1. GdYO3 (No. 62): DFT (r2SCAN) electron density of states mass 0.55 m_e, effective density of conduction states at 300 K 1e+19 per cm³, distance to the next conduction band of its spin 0.36 eV, hole mass 2.2 m_e, hole density of states mass 2.0 m_e, effective density of valence states at 300 K 7e+19 per cm³
2. barium sulfide (No. 194): r²SCAN+rVV10 electron density of states mass 1.4 m_e, effective density of conduction states at 300 K 4e+19 per cm³, distance to the next conduction band 1.94 eV, hole mass 0.59 m_e, hole density of states mass 0.81 m_e, effective density of valence states at 300 K 1.8e+19 per cm³